Simulation summary

With r2SCAN, we obtain for Mn₄NiSiP₄ in I-42m, No. 121 a unit cell volume of 323.2 Å³ and a number of atoms in the cell of 20.
With r²SCAN+D3(BJ), we obtain for C₃H₃BrN₂Se₃ in P2₁/m, No. 11 a cell volume V of 419.3 Å³ and a number of formula units Z of 2.
Calculations on La₂Lu₂SiGeO in I4mm, No. 107 with r2SCAN yield a volume of the conventional unit cell of 324.9 Å³ and a number of formula units Z of 2.
With GFN1-xTB (tight binding), we obtain for Si₅Ge₄Sn in R3m, No. 160 a unit cell volume (hexagonal axes) of 712.0 Å³ and a number of formula units Z of 3.